Simulation summary

Within vdW-DF2, Ca₆Bi₃Br₂Cl (No. 157) is found to have a unit cell volume (12 atoms) of 464.8 Å³.